{"formula": "orthorhombic NiCoMg4", "sg": "C222", "xc": "GGA-PBEsol", "cell volume (36 atoms) [Å³]": 597.7}
{"formula": "monoclinic Ti2CuO5", "sg": "C2/c", "xc": "r2SCAN+U", "unit-cell volume (32 atoms) [Å³]": 339.8, "volume per atom [Å³]": 10.62}
{"formula": "orthorhombic AuFeSi2", "sg": "Pmn21", "xc": "PET-OMat-S (machine-learned potential)", "conventional cell volume (Z = 2) [Å³]": 114.1}
{"formula": "rhombohedral Ge7S6Se", "sg": "R-3", "xc": "r2SCAN meta-GGA", "unit cell volume (hexagonal axes) [Å³]": 869.7, "number of atoms in the cell": 42}
{"formula": "monoclinic Ge2Sb3O10", "sg": "C2/m", "xc": "r2SCAN meta-GGA", "unit cell volume [Å³]": 358.7, "number of atoms in the cell": 30}
{"formula": "monoclinic Al5AgW2Nb", "sg": "C2", "xc": "MACE-MPA-0 (machine-learned potential)", "conventional cell volume (Z = 2) [Å³]": 285.4}
{"formula": "trigonal In2TeSe", "sg": "P-3m1", "xc": "rev-vdW-DF2", "unit cell volume [Å³]": 264.6, "number of atoms in the cell": 8}
{"formula": "orthorhombic Pb5PdCs2", "sg": "Cmcm", "xc": "r2SCAN+rVV10", "cell volume V [Å³]": 1324, "number of atoms in the cell": 32}
{"formula": "orthorhombic HfZrSr2O6", "sg": "Amm2", "xc": "GGA-PBE", "conventional cell volume [Å³]": 288.0, "number of formula units Z": 2}
{"formula": "monoclinic Bi2InAlRb2H2", "sg": "Pm", "xc": "HSE06 hybrid DFT", "volume of the conventional unit cell [Å³]": 239.7, "number of formula units Z": 1, "volume per atom [Å³]": 29.97}
{"formula": "Cu3TaTe4", "sg": "P-43m", "xc": "r2SCAN+rVV10", "volume of the conventional unit cell [Å³]": 205.6, "number of atoms in the cell": 8}
{"formula": "cubic Laves phase Ni2Zr", "xc": "r2SCAN meta-GGA", "volume of the unit cell [Å³]": 330.7, "number of formula units Z": 8}
{"formula": "rhombohedral ZnHgMg3S5", "sg": "R3m", "xc": "r2SCAN meta-GGA", "unit cell volume (hexagonal axes, 30 atoms) [Å³]": 679.0}
{"formula": "tetragonal In4Cu2Fe", "sg": "I4/mmm", "xc": "PET-OMat-S (machine-learned potential)", "remark": "not the ground state", "unit cell volume (14 atoms) [Å³]": 260.6}
{"formula": "monoclinic Sn4Ni3", "sg": "C2/m", "xc": "GGA-PBEsol", "unit cell volume (Z = 2) [Å³]": 244.4}
{"formula": "Pb2Bi2Fe2ZrTiO12", "sg": "C2", "xc": "GGA-PBEsol", "remark": "not the ground state", "unit cell volume [Å³]": 543.9, "number of formula units Z": 2}
{"formula": "tetragonal Ir2Os2ThSrSi4", "sg": "P-4m2", "xc": "r2SCAN meta-GGA", "unit cell volume [Å³]": 177.1, "number of atoms in the cell": 10}
{"formula": "monoclinic Al2AgS3I", "sg": "Cm", "xc": "HSE06 hybrid DFT", "unit cell volume (14 atoms) [Å³]": 348.1}
{"formula": "orthorhombic Sn2CaTe3", "sg": "Immm", "xc": "r2SCAN meta-GGA", "unit-cell volume [Å³]": 392.6, "number of atoms in the cell": 12}
{"formula": "orthorhombic W4Si3Ge5", "sg": "Imm2", "xc": "HISS+SOC", "volume of the conventional unit cell [Å³]": 339.3, "number of formula units Z": 2}
{"formula": "Cu2S", "sg": "Fm-3m", "xc": "r2SCAN meta-GGA", "unit cell volume [Å³]": 169.0, "number of atoms in the cell": 12, "volume per atom [Å³]": 14.08}
{"formula": "orthorhombic PbLa3O2", "sg": "Fmmm", "xc": "SevenNet-0 (machine-learned potential)", "cell volume [Å³]": 563.7, "number of atoms in the cell": 24, "volume per atom [Å³]": 23.49}
{"formula": "CrHfTaC3", "sg": "Imm2", "xc": "r2SCAN meta-GGA", "conventional cell volume (12 atoms) [Å³]": 132.8}
{"formula": "orthorhombic GaScMgSe4", "sg": "P222", "xc": "SevenNet-0 (machine-learned potential)", "unit cell volume [Å³]": 196.5, "number of atoms in the cell": 7}